{"formula": "La2ZnSi", "sg": "Amm2", "xc": "HSE06", "calculated energy gap [eV]": 0.00}
{"formula": "calcium beryllium arsenide (CaBe2As2)", "sg": "P-3m1", "xc": "r²SCAN", "formation energy from the elements [eV per atom]": -0.76}
{"formula": "intermetallic BaPd2AgIn4", "sg": "R-3m", "xc": "r²SCAN", "formation energy from the elements [eV per atom]": -0.46}
{"formula": "H-terminated diamond (001) contacted by ZrOs2", "xc": "r²SCAN", "energy per unit interface area [J m-2]": 2.45}